{"compound": "Pt₃VY₂", "space_group": "R3̄m, No. 166", "method": "PBEsol+DMFT", "electronic specific-heat coefficient γ [mJ/(mol K²)]": 37.584}